First-principles data

GGA-PBEsol predicts that ordered Rb2S0.5Se0.5 (#166) (remark: doubtful) has a directional harmonic mean hole mass ⟨1/m_h*⟩⁻¹ of 2.622 m0.